Calculated properties

* rhombohedral perovskite praseodymium aluminate: r2SCAN r²SCAN fraction of the positive part of CTE(300 K) compensated by modes with γi < 0 0.00 %, orientationally averaged coefficient of linear thermal expansion αL at 300 K from fully quasiharmonic r²SCAN calculations 8.4 ppm/K, abs(mean αL(300–1000 K) − 5 × 10⁻⁶/K) by r²SCAN 4.72 ppm/K